formula	space group	method	result
monoclinic FeCuB$_{8}$	C2/m, monoclinic	PET-OMat-S (machine-learned potential)	volume of the conventional unit cell 156.4 Å³; number of atoms in the cell 20; volume per atom 7.821 Å³
δ-LiAlO$_{2}$	-	r2SCAN meta-GGA	unit cell volume 123.6 Å³; number of atoms in the cell 16